formula; symmetry; theory; result
Cu2WSe4; I-42m; r²SCAN+rVV10; conventional cell volume (Z = 2) 329.4 Å³
Ag3TaTe2Se2; F-43m; r²SCAN+rVV10; conventional cell volume (Z = 8) 1956 Å³
ordered Sn0.5Ge0.5O2; P2_1/c; r2SCAN meta-GGA; "conventional cell volume (12 atoms) 128.1 Å³; volume per atom 10.68 Å³"
KPb2MgZnV3O12; Ibca; r²SCAN+U; "conventional cell volume 2123 Å³; number of formula units Z 8"
KBiSSe; Cm; PET-MAD-S 1.6 (machine-learned potential); "conventional cell volume 930.0 Å³; number of atoms in the cell 32; volume per atom 29.06 Å³"
V2WMo; Fm-3m; LAK; conventional cell volume (16 atoms) 238.2 Å³
Zr2S3Se; C2/m; rVV10; "conventional cell volume 587.0 Å³; number of formula units Z 4"
Tl7S5; C2/m; r2SCAN meta-GGA; conventional cell volume (24 atoms) 708.0 Å³
Mg2STe; P3m1; r²SCAN-L; conventional cell volume (4 atoms) 109.4 Å³
BaSrMgMoO6; F-43m; AM05; "conventional cell volume (Z = 4) 508.2 Å³; volume per atom 12.71 Å³"
monoclinic Li2CO3; -; r2SCAN meta-GGA; "conventional cell volume 231.1 Å³; number of formula units Z 4"
C15 ZrFe2; -; vdW-DF2; "conventional cell volume 367.4 Å³; number of formula units Z 8"